Simulation summary

Zn2CuIr (P4/mmm) / DFT (r2SCAN) / bandwidth of hyperbolic dispersion 0.00 eV / average imaginary part of the interband relative permittivity (800–2500 nm) 33
CaAu2Zn2In (P-3m1) / DFT (r2SCAN) / bandwidth of hyperbolic dispersion 0.00 eV / average imaginary part of the interband relative permittivity (800–2500 nm) 32
Ga4CuPt3Y2 (P-4m2) / DFT (r2SCAN) / bandwidth of hyperbolic dispersion 0.00 eV / average imaginary part of the interband relative permittivity (800–2500 nm) 46
Sc5CuSe4 (I4/m) / DFT (r2SCAN) / bandwidth of hyperbolic dispersion 0.00 eV / average imaginary part of the interband relative permittivity (800–2500 nm) 27
Au4SnSb (P1) / DFT (r2SCAN) / bandwidth of hyperbolic dispersion 0.00 eV / average imaginary part of the interband relative permittivity (800–2500 nm) 50
Sn4PtBa (Cmcm) / DFT (r2SCAN) / bandwidth of hyperbolic dispersion 0.00 eV / average imaginary part of the interband relative permittivity (800–2500 nm) 46
Au8Ge2Bi (C2/m) / DFT (r2SCAN) / bandwidth of hyperbolic dispersion 0.00 eV / average imaginary part of the interband relative permittivity (800–2500 nm) 64
Al3Zr5N (P63/mcm) / DFT (r2SCAN) / bandwidth of hyperbolic dispersion 0.00 eV / average imaginary part of the interband relative permittivity (800–2500 nm) 33
SnPd2Mg3 (P4/mmm) / DFT (r2SCAN) / bandwidth of hyperbolic dispersion 0.00 eV / average imaginary part of the interband relative permittivity (800–2500 nm) 39
AgZr2Sc2 (I4/mmm) / DFT (r2SCAN) / bandwidth of hyperbolic dispersion 0.00 eV / average imaginary part of the interband relative permittivity (800–2500 nm) 45
In4Eu (C2/m) / DFT (r2SCAN) / bandwidth of hyperbolic dispersion 0.00 eV / average imaginary part of the interband relative permittivity (800–2500 nm) 49
Al2NbTi (P4/mmm) / DFT (r2SCAN) / bandwidth of hyperbolic dispersion 0.00 eV / average imaginary part of the interband relative permittivity (800–2500 nm) 35
Ga5CuMg4 (I4) / DFT (r2SCAN) / bandwidth of hyperbolic dispersion 0.00 eV / average imaginary part of the interband relative permittivity (800–2500 nm) 45
ZnZr4GeC2 (P-6m2) / DFT (r2SCAN) / bandwidth of hyperbolic dispersion 0.00 eV / average imaginary part of the interband relative permittivity (800–2500 nm) 36
VCrB4 (P6/mmm) / DFT (r2SCAN) / bandwidth of hyperbolic dispersion 0.00 eV / average imaginary part of the interband relative permittivity (800–2500 nm) 49
CoS (P4/nmm) / r²SCAN+rVV10 / bandwidth of hyperbolic dispersion 1.06 eV / average imaginary part of the interband relative permittivity (800–2500 nm) 9.2
SmPdSb2 (P4/nmm) / DFT (r2SCAN) / bandwidth of hyperbolic dispersion 0.00 eV / average imaginary part of the interband relative permittivity (800–2500 nm) 38